Calculated properties

crystal	symmetry	functional	unit cell volume [Å³]	number of formula units Z
AlLi2Pd	F-43m	r²SCAN	224.5	4